{"compound": "Sn3Ge3Se2S2Te2", "space_group": "Cm", "method": "SG4", "remark": "doubtful: it includes the strain energy of another functional's geometry", "mixing energy relative to Sn3Ge3Se4Te2 and Sn3Ge3S4Te2 in the Cm structure [meV per atom]": -1.084}